Simulation summary

SnAlMg4 in P4/mmm, no. 123 was studied in hybrid DFT (HSE06) (remark: doubtful: it includes the strain energy of another functional's geometry), where its formation enthalpy equals 0.0 eV per atom.